Computed values

tetragonal Ca$_{2}$Pd$_{4}$As$_{3}$ [#119] | r2SCAN, harmonic | edge wavenumber ratio ν$_{high}$/ν$_{low}$ for the first gap in the r2SCAN lattice vibration spectrum (1 in the absence of a gap): 1 | r2SCAN zero-point vibrational energy: 26.4 meV atom⁻¹ | r²SCAN-calculated S$_{vib}$ at 298 K: 344.7 J/(mol K)
rhombohedral LuCuO$_{2}$ [#166] | r2SCAN, harmonic | edge wavenumber ratio ν$_{high}$/ν$_{low}$ for the first gap in the r2SCAN lattice vibration spectrum (1 in the absence of a gap): 1.11 | r2SCAN zero-point vibrational energy: 55.2 meV atom⁻¹ | r²SCAN-calculated S$_{vib}$ at 298 K: 104.0 J/(mol K)
orthorhombic Ho$_{3}$Cu$_{4}$Ge$_{4}$ [#71] | r2SCAN, harmonic | edge wavenumber ratio ν$_{high}$/ν$_{low}$ for the first gap in the r2SCAN lattice vibration spectrum (1 in the absence of a gap): 1 | r2SCAN zero-point vibrational energy: 26.9 meV atom⁻¹ | r²SCAN-calculated S$_{vib}$ at 298 K: 400 J/(mol K)
orthorhombic YRhO$_{3}$ [#62] | r2SCAN, harmonic | edge wavenumber ratio ν$_{high}$/ν$_{low}$ for the first gap in the r2SCAN lattice vibration spectrum (1 in the absence of a gap): 1 | r2SCAN zero-point vibrational energy: 65.4 meV atom⁻¹ | r²SCAN-calculated S$_{vib}$ at 298 K: 95.5 J/(mol K)
rhombohedral Mg$_{3}$TeO$_{6}$ [#146] | r2SCAN, harmonic | edge wavenumber ratio ν$_{high}$/ν$_{low}$ for the first gap in the r2SCAN lattice vibration spectrum (1 in the absence of a gap): 1.05 | r2SCAN zero-point vibrational energy: 76.5 meV atom⁻¹ | r²SCAN-calculated S$_{vib}$ at 298 K: 147 J/(mol K)
tetragonal Hf$_{3}$Si$_{2}$ [#127] | r2SCAN, harmonic | edge wavenumber ratio ν$_{high}$/ν$_{low}$ for the first gap in the r2SCAN lattice vibration spectrum (1 in the absence of a gap): 1.91 | r2SCAN zero-point vibrational energy: 38.3 meV atom⁻¹ | r²SCAN-calculated S$_{vib}$ at 298 K: 149.5 J/(mol K)
Nb3Zn3N [Fd-3m] | r2SCAN, harmonic | edge wavenumber ratio ν$_{high}$/ν$_{low}$ for the first gap in the r2SCAN lattice vibration spectrum (1 in the absence of a gap): 1.99 | r2SCAN zero-point vibrational energy: 41.9 meV atom⁻¹ | r²SCAN-calculated S$_{vib}$ at 298 K: 198.1 J/(mol K)
CaLa3Rh4O14 [R-3m] | r2SCAN, harmonic | edge wavenumber ratio ν$_{high}$/ν$_{low}$ for the first gap in the r2SCAN lattice vibration spectrum (1 in the absence of a gap): 1.01 | r2SCAN zero-point vibrational energy: 61.2 meV atom⁻¹ | r²SCAN-calculated S$_{vib}$ at 298 K: 451 J/(mol K)